Simulation summary

Crystal & Symmetry & Method & Average V Bader charge [e] & Average Fe Bader charge [e] & Average Rh Bader charge [e] \\
\hline
VFe$_{2}$Rh$_{5}$ intermetallic & #55 & r²SCAN & 1.27 & 0.72 & -0.54 \\